crystal	symmetry	functional	energy of the lowest bright exciton [eV]
SrNiF6	R-3	G0W0+BSE	3.111
LiO₂Rh	R3m	HSE06+BSE	2.873
IO₆PtRb	P3̄1c	HSE06+BSE	3.225